First-principles data

crystal  symmetry  system  functional  remark  result
rhombohedral LaAl$_3$(BO$_3$)$_4$  R32  -  r2SCAN  -  1D u$_{rms}$(La) at 298 K 0.072 angstrom; 1D u$_{rms}$(Al) at 298 K 0.060 angstrom; 1D u$_{rms}$(B) at 298 K 0.064 angstrom; 1D u$_{rms}$(O) at 298 K 0.073 angstrom
orthorhombic Cd$_6$Se$_5$Te  Pmm2  neutral native Te interstitial (Te$_{\mathrm{i}}$), vs. pure elements, 24 atoms/cell  r2SCAN+SOC  -  E$_{form}$ 2.06 eV
trigonal In$_5$AlAs$_3$P$_3$  P3m1  -  PBEsol  -  modulus of rigidity (Hill average) 30.83 GPa; Hill Young's modulus E$_H$ 79.61 GPa; stiffness matrix element C11 110.5 GPa; stiffness matrix element C12 42.81 GPa; stiffness matrix element C13 36.11 GPa
triclinic BiCuW$_2$O$_8$  P$\bar{1}$  -  r2SCAN  without LO-TO splitting  highest phonon wavenumber at q = 0 (without LO–TO splitting) 891 cm-1